Computed values

| formula | symmetry | method | E_hull [meV per atom] | atomization energy per atom [eV per atom] | total density of states (TDOS) at EF [per eV per atom] | band-structure Sommerfeld coefficient γ_band [mJ/(mol K²)] | density [g/cm^3] | spin-orbit-corrected formation energy per atom [eV per atom] |
|---|---|---|---|---|---|---|---|---|
| monoclinic V4WRh | C2/m | r2SCAN | 15 | 5.61 | 0.57 | 8.10 | 9.95 | -0.252 |